First-principles data

formula  space group  functional  result
FeNb4C2S4  P2/m  r2SCAN  Fe-3d N(EF) per eV per Fe atom 0.75; Nb-4d N(EF) per eV per Nb atom 0.42; C-2p N(EF) per eV per C atom 0.063; S-3p N(EF) per eV per S atom 0.12
Y3Ni2Sn2  Immm  r2SCAN  Y-4d N(EF) per eV per Y atom 0.44; Ni-3d N(EF) per eV per Ni atom 0.34; Sn-5s N(EF) per eV per Sn atom 0.011; Sn-5p N(EF) per eV per Sn atom 0.40
Mn3PdPt4  Cmmm  r2SCAN  Mn-3d N(EF) per eV per Mn atom 0.18; Pd-4d N(EF) per eV per Pd atom 0.60; Pt-5d N(EF) per eV per Pt atom 0.47
Y2MgZn2  Cmmm  r2SCAN  Y-4d N(EF) per eV per Y atom 1.61; Zn-3d N(EF) per eV per Zn atom 0.019
Sc6As2TeSe3  C2/m  r2SCAN  Sc-3d N(EF) per eV per Sc atom 0.75; As-4s N(EF) per eV per As atom 0.003; As-4p N(EF) per eV per As atom 0.035; Te-5s N(EF) per eV per Te atom 0.004; Te-5p N(EF) per eV per Te atom 0.060; Se-4p N(EF) per eV per Se atom 0.045
Pt9InSb2  P4/mmm  r2SCAN  Pt-5d N(EF) per eV per Pt atom 0.32; In-5s N(EF) per eV per In atom 0.020; In-5p N(EF) per eV per In atom 0.12; Sb-5s N(EF) per eV per Sb atom 0.045; Sb-5p N(EF) per eV per Sb atom 0.39
ThCu4Al8  I4/mmm  r2SCAN  Th-6d N(EF) per eV per Th atom 0.64; Th-5f N(EF) per eV per Th atom 0.52; Cu-3d N(EF) per eV per Cu atom 0.10; Al-3p N(EF) per eV per Al atom 0.20
RbYCuSe3  P2_1/m  r2SCAN+rVV10  Y-4d N(EF) per eV per Y atom 0.12; Cu-3d N(EF) per eV per Cu atom 0.89; Se-4p N(EF) per eV per Se atom 0.81